formula; method; remark; vibrational specific heat (harmonic, T = 100 K) [kJ/(kg K)]; vibrational specific heat (harmonic, T = 150 K) [kJ/(kg K)]; vibrational specific heat (harmonic, T = 200 K) [kJ/(kg K)]; vibrational specific heat (harmonic, T = 250 K) [kJ/(kg K)]; vibrational specific heat (harmonic, T = 300 K) [kJ/(kg K)]; vibrational specific heat (harmonic, T = 400 K) [kJ/(kg K)]
amorphous Si62Al38 oxynitride with 62% N; r2SCAN+rVV10; a learned potential made the glass; 0.193; 0.353; 0.498; 0.623; 0.726; 0.878